| formula | symmetry | case | expt. | theory | remark | result |
|---|---|---|---|---|---|---|
| Pd4PtAg4 intermetallic | I4/mmm, no. 139 | +2% uniaxial strain parallel to [001] | - | DFT (PBEsol) | - | lowest ω_opt(Γ) (< 0 if imaginary) 103.4 1/cm |
| strontium scandium ruthenium oxide (Sr2ScRuO6) | C2/m, no. 12 | - | - | HSE06 hybrid DFT | - | E_f -2.59 eV per atom |
| lanthanum nickel indium arsenide (La2Ni4InAs3) | P-4m2, no. 115 | - | - | r2SCAN meta-GGA | - | DOS-weighted average of E − E_F over occupied As 4p states -4.00 eV |
| ordered Mg0.8Hg0.2S | R3m, no. 160 | - | - | HSE06 hybrid DFT | - | a-axis lattice thermal conductivity at 300 K (BTE, HSE06) 10.86 W m⁻¹ K⁻¹; HSE06 phonon thermal conductivity in the b direction at 300 K from Boltzmann transport theory 10.86 W m⁻¹ K⁻¹; c-axis lattice thermal conductivity at 300 K from the Boltzmann transport equation with HSE06 1.58 W m⁻¹ K⁻¹; thermal-conductivity-weighted median phonon mean free path at 300 K from HSE06 BTE calculations 24.9 nm; average isotopically pure lattice thermal conductivity at 300 K (BTE, HSE06) 8.09 W m⁻¹ K⁻¹; Γ_4ph/Γ_total of heat-carrying phonons (HSE06, 300 K) 18.2 % |
| silver aluminum fluoride (Ag2AlF6) | P2_1/c, no. 14 | - | - | r2SCAN meta-GGA | - | logarithmic volume derivative of the magnetic moment 0.06; B 39.9 GPa |
| CaPt4Zn8 intermetallic | I4/mmm, no. 139 | - | - | r2SCAN meta-GGA | - | Ca 3d contribution to N(E_F) in states per eV per Ca atom 0.51; Pt 5d contribution to N(E_F) in states per eV per Pt atom 0.19; Zn 3d contribution to N(E_F) in states per eV per Zn atom 0.009 |
| Ti2CuGa3 intermetallic | Fmmm, no. 69 | - | - | r2SCAN meta-GGA | - | colour parameter L* 71; a* (CIELAB colour) 2; yellowness (b*) 0.00; chroma (C*_ab) 2 |
| strontium ruthenium oxide (Sr3RuO6) | P1, no. 1 | - | - | r2SCAN meta-GGA | - | net magnetization 0.07 Bohr magnetons per atom |
| CmZnPO | R-3m | - | - | HSE06 hybrid DFT | - | calculated band-gap energy 1.85 eV |
| Ni5Pt7 | P-1 | - | - | HSE06 hybrid DFT | - | calculated band-gap energy 0.00 eV |
| bismuth chromite (BiCrO3) | Pnma, no. 62 | - | BiCrO3 (C2/c): saturation moment per atom = 0.01 μB (in a saturating field, approximate weak net moment of antiferromagnet, below 120 K) | HSE06 hybrid DFT | - | net magnetization 0.00 Bohr magnetons per atom |
| TaRh intermetallic | Pmma, no. 51 | Zr on the Ta site (site 1 of 2), site fraction 1/12 | - | SOGGA | doubtful: it includes the strain energy of another functional's geometry | energy of substitution -0.16 eV |
| TaPd6Al intermetallic | P4/mmm, no. 123 | - | - | DFT (PBEsol) | - | lowest ω_opt(Γ) (< 0 if imaginary) 108.6 1/cm |
| Ag2OF3 | P-1 | - | - | r²SCAN+rVV10 | - | number of electrons in occupied 4d states per Ag atom 9.6; occupied Ag 4d band center relative to the valence band maximum -2.30 eV; number of electrons in occupied 2p states per O atom 3.8; occupied O 2p band center relative to the valence band maximum -5.79 eV; number of electrons in occupied 2p states per F atom 5.7; occupied F 2p band center relative to the valence band maximum -3.82 eV |
| amorphous Al0.57Si0.2B0.16Sr0.07O1.57 | - | - | - | r2SCAN meta-GGA | a learned potential made the glass | ε(0) 7.613 |
| lithium plutonium hafnium sulfide (Li4Pu3HfS8) | R-3m, no. 166 | - | - | HSE06 hybrid DFT | - | calculated band-gap energy 0.00 eV |
| Si3Ge(112) (P-4m2) [diamond structure (110)] on CuAlSe2(110) (I-42d) | - | - | - | r²SCAN+rVV10 with dielectric-dependent hybrid r²SCAN band edges | not checked against measurements | valence band offset ΔE_v (positive if lower in CuAlSe2) 1.01 eV; conduction band offset ΔE_c (positive if lower in CuAlSe2) -0.75 eV |
| beryllium copper aluminum telluride (Be2CuAlTe4) | I-42m, no. 121 | under 1.5 GPa pressure | - | r2SCAN meta-GGA | - | V/N 24.4 Å³ per atom |
| lithium promethium thulium telluride (Li4PmTm3Te8) | R-3m, no. 166 | - | - | r²SCAN+rVV10 | - | CBM effective mass 0.43 m0 |
| PdS(001) (P4_2/m) on Te2SO7(010) (Pmn2_1) | - | - | - | r²SCAN+rVV10 with HSE06 band edges | - | valence band offset ΔE_v (positive if lower in Te2SO7) 3.68 eV; conduction band offset ΔE_c (positive if lower in Te2SO7) -0.26 eV |
| AlAsP (P content 50%)–AlGaP (Al content 31.25%) heterointerface grown on GaP(001) | - | - | - | HSE06 + SOC | - | conduction band offset ΔE_c (positive if lower in AlAs0.5P0.5) 0.373 eV; valence band offset ΔE_v (positive if lower in Al0.3125Ga0.6875P) -0.007 eV; calculated E_g(AlAs0.5P0.5) 1.852 eV; calculated E_g(Al0.3125Ga0.6875P) 2.218 eV |
| Ni2ZnAl2 | P4/mbm | - | - | r2SCAN meta-GGA | - | abs(C_Q) for Zn 25.1 MHz; position of the highest-frequency peak in the zinc NQR spectrum 7.53 MHz; electric field gradient V_zz at Al 2.11 ×10²¹ V/m²; asymmetry parameter of the electric field gradient at Al 0.60; abs(C_Q) for Al 7.49 MHz; position of the highest-frequency peak in the aluminum NQR spectrum 2.12 MHz |
| Cu2MgSnSe4 | I-42m | at 300 K | - | r2SCAN meta-GGA | - | grain-interior phonon thermal conductivity parallel to a at 100 nm grain size 2.2 W m⁻¹ K⁻¹; lattice thermal conductivity along the b axis within a single 100 nm grain 2.2 W m⁻¹ K⁻¹; grain-interior phonon thermal conductivity parallel to c at 100 nm grain size 1.6 W m⁻¹ K⁻¹ |
| KH3Se2O8 | P2_1/c, no. 14 | F on the O site, Wyckoff 4e, x = 0.38, y = 0.22, z = 0.88 | - | r²SCAN with HSE06 band edges | - | number of unpaired electrons in the +1 charge state 0.00; number of unpaired electrons in the 0 charge state 1; number of unpaired electrons in the -1 charge state 0.00 |